Computed values

We ran PBEsol+DMFT on MoSi2-type Zr2Pd ([110], [001] shear strain component = +1.5%) and found that its electronic specific heat coefficient Cel/T is 5.448 mJ/(mol K²). We ran PBEsol+DMFT on a Sc3FeGa3Sn2(10-10) slab (P-62m, #189) (6.0 Å thick) and found that its electronic specific heat coefficient Cel/T is 13.068 mJ/(mol K²). When Ti2Ag (P2/m) is calculated with PBEsol+DMFT, the electronic specific heat coefficient Cel/T is 18.651 mJ/(mol K²). When Ba2Rh2Zn (Immm, #71) is calculated with PBEsol+DMFT, the electronic specific heat coefficient Cel/T is 4.470 mJ/(mol K²).